First-principles data

At the SevenNet-l3i5 (machine-learned potential) level, BaTeF6 (C2/m) (remark: without LO-TO splitting) shows a top zone-centre optical mode of 502 1/cm.

According to HSE06, Mg2CoSn (P63/mmc) (+2% uniaxial strain along [11-20]) has a lowest zone-center optical phonon frequency (negative if imaginary) of 82.69 1/cm.

According to HSE06, C14H11ClF3N (P-1) has a theoretical minimum direct band gap of 3.04 eV and a bandgap calculated with spin–orbit coupling (SOC) of 2.90 eV.

At the r²SCAN+rVV10 level, C38H38O4 (P-1) shows an electron effective mass of 1.60 m_e.

According to r²SCAN+U, Ce2TiO5 (Pnma) has an E_above_hull of 0.0 meV per atom and a crystal density of 5.61 g cm⁻³.

At the HSE06 level, Ti5Rh3 (Im-3m) shows a lowest zone-center optical phonon frequency (negative if imaginary) of 128.7 1/cm.

At the r2SCAN level, MgZr4O9 (C2/m) shows a root mean square displacement (RMSD) of Mg along the crystallographic a axis at 298 K of 0.080 Å, a root mean square displacement (RMSD) of Mg along the crystallographic b axis at 298 K of 0.089 Å, a square root of the c-axis mean-square displacement (MSD) of Mg at 298 K of 0.073 Å, a root mean square displacement (RMSD) of Zr along the crystallographic a axis at 298 K of 0.062 Å, a root mean square displacement (RMSD) of Zr along the crystallographic b axis at 298 K of 0.057 Å and a square root of the c-axis mean-square displacement (MSD) of Zr at 298 K of 0.058 Å.

According to r²SCAN with spin–orbit coupling, holes in Ca2Nb2O7 (C2/m) has a largest ratio of power factor to scattering time at room temperature of 22 ×10¹⁰ W/(m K² s), a largest ratio of power factor to scattering time at 600 K of 29 ×10¹⁰ W/(m K² s) and a largest ratio of power factor to scattering time at 900 K of 29 ×10¹⁰ W/(m K² s).